Computed values

BaRhAl4 [Pmma] by r2SCAN (remark: metallic, and in good metals electrons carry most of the heat) → B/G 1.47, speed of longitudinal sound waves 4.98 km/s, vt 2.98 km/s, Debye sound velocity vD 3.29 km/s, characteristic Debye temperature Θ 352 K, minimum lattice contribution to the thermal conductivity 0.79 W/m·K
Zn2InPN4 [Pmn2_1] by r2SCAN → elastic stiffness C44 70.2 GPa, elastic stiffness C55 84.3 GPa, elastic stiffness C66 91.4 GPa
orthorhombic perovskite ScVO3, double counting: fixed, bands: r2scan, kelvin: 600 by r2SCAN+DMFT at 600 K with a fixed double counting, paramagnetic → largest persistent on-site moment along one axis in the paramagnetic DMFT solution 1.91 μ_B, largest DMFT instantaneous local moment m_inst along the spin quantisation axis 2.14 μ_B
Ti4NiBi2 [I4/mcm] by r2SCAN → maximum integrated spin magnetization within an atomic sphere 0.50 μ_B, energy change from the most favourable altermagnetic order to the most favourable competing order -10 meV per magnetic atom
ErCu4Au [F-43m], (111) face, terminated by 3 Cu, with Au beneath and, on the other side, Er-terminated, with Cu beneath by r2SCAN → mean E_surf 1.57 J m-2, mean direction-averaged surface stress (tensile positive) 1.7 N/m
MnIr3Al4 [Pmmm] by r2SCAN → average Mn Bader charge -0.50 e, average Ir Bader charge -2.62 e, average Al Bader charge 2.09 e
Ca2CdSbP [Cmc2_1] by r2SCAN+rVV10 → density-of-states mass of conduction electrons 0.62 m0, NC (300 K) 1.2e+19 cm^-3, gap to the next-higher conduction band 0.78 eV, hole effective mass 0.26 m0, valence-band density-of-states effective mass 0.31 m0, NV (300 K) 4.3e+18 cm^-3
C32H28F6N8O4Zn [P-1], point defect V_F, lattice site 2i, frac. coords [0.5, 1.0, 0.66] by HSE06 → charge-state transition level (+1/0) referenced to the VBM 1.16 eV, donor ionization energy (+1/0) 4.11 eV, acceptor ionization energy (0/-1) 3.83 eV, charge-state transition level (0/-1) under the CBM 1.44 eV
GdY15O24 [C2], (001) face, YO2-terminated, with O, 2 Y, O, YO2, YO3 and 2 Y beneath, from the bulk band edges by HSE06 → surface ionization potential (IP) 5.94 eV
full-Heusler Co2MnSi, As at infinite dilution by r2SCAN (remark: it replaces Si) → solution energy referenced to the solute chemical potential at saturation 0.16 eV, relaxation volume ΔV_rel 3.3 Å³ per solute atom
KCuPaTe3 [Cmcm] by HSE06 → calculated smallest direct gap 1.84 eV
a-As–Te (15 at.% As and 85 at.% Te) by r2SCAN+rVV10 → dens. 5.611 g cm⁻³, Young's modulus (Y) 17.878 GPa, mean coordination number ⟨r⟩ 2.365, average bond length d_avg 2.777 Å
SrCu2AlSi [Imm2] by r2SCAN → plasma frequency 5.04 eV, rms band velocity at the Fermi level 6.94 ×10⁵ m/s, figure of merit ρ0λ 14.4 ×10⁻¹⁶ Ω m², lowest Drude plasma frequency 4.38 eV, largest principal value of ωp 5.80 eV, electrical resistivity times electron mean free path (ρ·λ) for transport along the best axis 12.9 ×10⁻¹⁶ Ω m²
Ti2Co3Al [P4/mmm], (001) in-plane biaxial strain of -0.75% by MACE-MPA-0 (machine-learned potential) → volume per atom 12.7 Å3/atom
ScHf2Rh4Zn [R-3m], point defect Hg_Zn, site fraction 1/4 by optPBE-vdW → DOS near EF (about ±0.4 eV) 0.583 states/eV per atom
SrPd2Ga3 [P6/mmm] by r2SCAN → electronic DOS at the Fermi energy 0.49 per eV per atom
Mg2Pb5Se2Te5 [R3m] by r2SCAN → volume per atom 39.8 Å3/atom
AlN (000-1) contacted by Mo2N by r2SCAN with HSE06 band edges (remark: this method failed its lab check) → Schottky barrier height for electrons 3.07 eV, Schottky barrier height for holes 2.53 eV
Ca3Pd2Zn [Pnma] by r2SCAN → number of electrons in occupied 4d states per Pd atom 9.7, occupied Pd 4d band centre relative to EF -2.93 eV, number of electrons in occupied 3d states per Zn atom 10, occupied Zn 3d band centre relative to EF -7.52 eV
niobium diantimonide (NbSb2) [C2/m] by r2SCAN + SOC (remark: The undoped crystal's own electrons and holes change the coefficient by 10 μV/K or more up to 10²⁰ per cm³ at 300 K, up to 10²¹ at 600 K and up to 10²¹ at 900 K, and the second set's often at heavier doping and lower temperature too. Those values, of which some even have their sign reversed, hang on the overlap, and on giving electrons and holes the same relaxation time. HSE06 gives these bands no gap) → intrinsic carrier concentration at 300 K 1.9e+20 cm^-3, intrinsic carrier concentration at 600 K 2.5e+20 cm^-3, intrinsic carrier concentration at 900 K 3.6e+20 cm^-3
CsPbI3 [Pnma] by HSE06+D3 → calculated electronic band gap 3.18 eV
CdIn2SiAs4 [I-42m] by r2SCAN+rVV10 → average vibrational frequency of the cadmium atoms 99 1/cm, average vibrational frequency of the indium atoms 122 1/cm, average vibrational frequency of the silicon atoms 333 1/cm, average vibrational frequency of the arsenic atoms 175 1/cm
a-LaSiO (atomic ratio La:Si:O = 18.2:18.2:63.6), point defect C_i, site average by r2SCAN (remark: the same calculation in HSE06 failed its lab check; a learned potential made the glass) → charge-state transition level (-1/-3) referenced to the VBM 3.45 eV, charge-state transition level (-2/-4) referenced to the VBM 3.52 eV, charge-state transition level (+2/-1) referenced to the VBM 2.72 eV, charge-state transition level (-1/-4) referenced to the VBM 3.38 eV, charge-state transition level (+2/-2) referenced to the VBM 2.81 eV
BiCd2O2(AsO4) [Cmc2_1] by r2SCAN → enthalpy of formation -1.41 eV/atom
Y4ZnAl3 [P4/mmm], (110) face, 10.0 Å thick by r2SCAN → ⟨dNN⟩ 3.060 Å, height difference between the highest and lowest nuclei in the film 7.959 Å, shortest interatomic distance 3.008 Å
CdRhF6 [R-3] by r2SCAN → root-mean-square displacement of Cd along one axis at 0 K 0.044 Å, root-mean-square displacement of Rh along one axis at 0 K 0.037 Å, root-mean-square displacement of F along one axis at 0 K 0.069 Å
BiFeO [P2/c], (001) face, O-terminated, with Fe beneath by r2SCAN+rVV10 → perpendicular relaxation of the outermost oxygen atoms away from the slab's central plane -0.35 Å
MgZn3Si2O8 [Cm] by PBEsol → enthalpy of formation -2.10 eV/atom
VPd2Ni2 [C2/m] by HSE06 (remark: without LO-TO splitting) → highest-frequency Γ mode without LO–TO splitting 248 1/cm
CuIn5 [P4/mmm] by r2SCAN → Fermi-level DOS projected onto Cu 3d orbitals (per eV per Cu atom) 0.084, Fermi-level DOS projected onto In 5s orbitals (per eV per In atom) 0.13, Fermi-level DOS projected onto In 5p orbitals (per eV per In atom) 0.31
FeNpI6 [P-31m] by r2SCAN+U+rVV10 → crystallographic density Dx 5.52 g cm⁻³
Pu(HF2)F2 [Cmcm] by r2SCAN shifted to the HSE06 gap → n∞ 1.51, high-frequency dielectric constant 2.28, real part of the complex refractive index at 589 nm 1.52, long-wavelength birefringence 0.014, double refraction for 589 nm light 0.013, Abbe number Vd 66